First-principles data

Q: What does r2SCAN+U give for Fe3Sb(PO4)6 (space group R3)?
A: The total spin moment M_spin with spin–orbit coupling (SOC) is 9.00 μB per formula unit.

Task: estimate the r2SCAN result for FeNi3 (space group I4/mmm).
Answer: electric field gradient (EFG) V_zz at iron nuclei -1.09 ×10²¹ V/m² and asymmetry parameter η of the Fe EFG tensor 0.00

Q: What does r2SCAN with HSE06 band edges give for Ge on Hg's site in Ag2HgGeS4 (space group I-42m) (in the growth that favours it most) (remark: further charges may be stable)?
A: The formation energy (charge +2, Fermi level at VBM) is -0.33 eV, the formation energy (charge +1, Fermi level at VBM) is 0.33 eV and the formation energy (charge 0, Fermi level at VBM) is 0.84 eV.

Task: estimate the PBEsol result for CaK2Cl4 (space group C2/m).
Answer: B_0 17 GPa

Q: What does GAM give for RuPdAs (space group F-43m)?
A: The electronic density of states near the Fermi level (within about 0.2 eV) is 0.509 states/eV per atom and the Fermi velocity averaged over the Fermi surface is 5.596 10⁵ m/s.

Task: estimate the HSE06 with spin–orbit coupling result for n-type carriers in Tl2Te3 (space group C2/c).
Answer: maximum S²σ/τ at 300 K 14 ×10¹⁰ W/(m K² s), maximum S²σ/τ at 600 K 39 ×10¹⁰ W/(m K² s) and maximum S²σ/τ at 900 K 59 ×10¹⁰ W/(m K² s)

Q: What does r2SCAN give for Au2Pd2Mo (space group P-3m1)?
A: The small-sphere absorption in water over the 400–700 nm range is 14 μm²/μm³ and the small-sphere absorption in water over the 700–1350 nm range is 3.3 μm²/μm³.

Q: What does PBEsol+DMFT give for Li2PdY3 (space group P4/mmm)?
A: The largest paramagnetic-state d-shell local moment at long times is 0.006 Bohr magnetons, the max. d-shell μ_inst is 0.757 Bohr magnetons and the QP mass enhancement is 1.002.

Task: estimate the r2SCAN result for Al4Ir5Hf (space group P4/mmm) (+1.5% [001] uniaxial strain).
Answer: cell parameter a 2.961 Å, lattice parameter c 16.24 Å, D_calc 14.54 g cm⁻³, average distance from each atom to its closest neighbor 2.615 Å, minimum first-shell distance around Hf 2.855 Å and first-shell Hf bond distance (max.) 2.961 Å

Task: estimate the HSE06 result for SnCoMgO4 (space group Imma).
Answer: magnitude of the largest Co magnetic moment within atomic spheres 2.63 Bohr magnetons

Q: What does r2SCAN give for Zr2Ga (space group I4/mcm)?
A: The upper limit of the phonon spectrum is 230 1/cm, the average phonon wavenumber is 150 1/cm, the Debye temperature Θ_D based on the mean phonon frequency ⟨ω⟩ is 288 K, the largest phonon band gap is 0 1/cm, the E_ZPE is 27.9 meV per atom and the mass-specific isochoric heat capacity at 298 K is 0.283 kJ/(kg K).

Q: What does r2SCAN give for Zr6WGa2 (space group P-62m)?
A: The interband contribution to ε_2 at 3 eV is 14 and the interband contribution to ε_2 at 5 eV is 9.4.

Task: estimate the PBEsol result for NiPt2Rh3 (space group P3m1) (remark: not the ground state).
Answer: E_f 0.07 eV atom⁻¹

Task: estimate the r2SCAN+U+rVV10 result for MnCuK2Br6 (space group I4/m).
Answer: magnetic moment at the Cu site -0.43 Bohr magnetons and magnetic moment at the Mn site 4.42 Bohr magnetons

Q: What does r2SCAN+rVV10 give for Dy4Te3S4 (space group C2/m)?
A: The average net Bader charge per Dy atom is 1.90 e, the average net Bader charge per Te atom is -0.81 e and the average net Bader charge per S atom is -1.30 e.

Task: estimate the HSE06 result for GaAs (space group Cmcm).
Answer: theoretical VBM–CBM gap 0.00 eV
In the lab, GaAs (sphalerite, F-43m) shows a band gap of 1.43 eV (at Γ).

Task: estimate the r2SCAN result for GaAg3Ba2 (space group Imm2).
Answer: 5d-projected local density of states at the Fermi level per eV per barium atom 0.72, 4d-projected local density of states at the Fermi level per eV per silver atom 0.039, 4s-projected local density of states at the Fermi level per eV per gallium atom 0.040 and 4p-projected local density of states at the Fermi level per eV per gallium atom 1.31

Q: What does PET-OMat-S (machine-learned potential) give for PbBaTe2 (space group R-3m)?
A: The volume per atom is 40.0 A^3/atom.

Task: estimate the r2SCAN result for HfSc3 (space group Imm2).
Answer: B_0 68 GPa

Q: What does r2SCAN give for Zn3Au2CuHfSc2 (space group Amm2)?
A: The Fermi-level density of states is 0.64 per eV per atom.

Task: estimate the r2SCAN+U result for OsFeO4 (space group I4_1md).
Answer: conduction-band effective mass 1.90 mₑ

Task: estimate the PET-OMAD-S+D3(BJ) (machine-learned potential) result for Ba4P2ClBr (space group P2/m).
Answer: lowest Γ-point phonon frequency excluding acoustic modes (imaginary reported as negative) 48.05 1/cm

Task: estimate the r2SCAN+rVV10 result for IrNb2Se6 (space group C2/m).
Answer: reflectivity at 450 nm 39 %, reflectivity at 550 nm 37 %, reflectivity at 633 nm 35 % and reflectivity at 650 nm 34 %

Q: What does r2SCAN give for Ir3Sr2 (space group Cmce)?
A: The average net Bader charge per Sr atom is 1.35 e and the average net Bader charge per Ir atom is -0.90 e.

Q: What does HSE06 give for an In vacancy (V_In) in In2Se2S (space group I4_1md) (remark: further charges may be stable)?
A: The trap level E_t − E_v (+1/−1) is 1.28 eV, the trap depth E_c − E_t (+1/−1) is 1.07 eV, the trap level E_t − E_v (−1/−3) is 1.90 eV and the trap depth E_c − E_t (−1/−3) is 0.45 eV.

Q: What does r2SCAN give for Y2PdSn3 (space group Cm)?
A: The elastic stiffness constant C44 is 32.1 GPa, the elastic stiffness constant C55 is 31.6 GPa, the elastic stiffness constant C66 is 31.2 GPa, the elastic stiffness constant C15 is -7.4 GPa, the elastic stiffness constant C25 is 10.0 GPa and the elastic stiffness constant C35 is -5.4 GPa.

Task: estimate the r2SCAN+rVV10 result for Bi2PtSr6 (space group P-62m).
Answer: ⟨V_Bader⟩(Sr) 23.9 Å3, ⟨V_Bader⟩(Pt) 59.9 Å3 and ⟨V_Bader⟩(Bi) 59.8 Å3

Task: estimate the r2SCAN+rVV10 result for ZnLa3O (space group Pm-3m).
Answer: elastic stiffness constant C11 134 GPa, elastic stiffness constant C12 36.9 GPa and elastic stiffness constant C44 29.9 GPa

Q: What does r2SCAN+rVV10 give for amorphous Ge19Si22As29Se30 (at.%) (remark: a learned potential made the glass)?
A: The clamped-ion relative permittivity is 11.0 and the zero-frequency dielectric constant is 17.1.

Q: What does r2SCAN give for PtPdCo (space group C2/m)?
A: The ⟨V_Bader⟩(Co) is 10.4 Å3, the ⟨V_Bader⟩(Pd) is 14.5 Å3 and the ⟨V_Bader⟩(Pt) is 16.9 Å3.

Q: What does r2SCAN+rVV10 give for ZnCdRb2Cl6 (space group R-3)?
A: The first-neighbor distance r(Zn–Cl) is 2.45 Å, the first-neighbor distance r(Cd–Cl) is 2.60 Å and the first-neighbor distance r(Rb–Cl) is 3.36 Å.

Task: estimate the HSE06 result for a Si–Mg defect pair (Si_Al–Mg_Al) in θ-Al2O3.
Answer: binding energy for Fermi energy at the valence band edge (energy cost of separating the pair) 0.05 eV, binding energy for Fermi energy at mid-gap (energy cost of separating the pair) 0.63 eV, binding energy for Fermi energy at the conduction band edge (energy cost of separating the pair) -0.03 eV and binding energy for neutral pair from neutral constituents (energy cost of separating the pair) 6.31 eV